Simulation summary

| compound | symmetry | system | method | E_rel (reference: R-3m ordering, 40% unlike pairs) [meV/atom] |
|---|---|---|---|---|
| GeBi2Te4 | R3m | R3m order with 20% unlike pairs | r2SCAN+rVV10 | 11.58 |